Simulation summary

formula & space group & functional & hole eff. mass (ab plane) [m_e] & c-axis hole effective mass [m_e] \\
\hline
MnGe6Se8 & R-3 & r²SCAN+rVV10 & 0.67 & 1.9 \\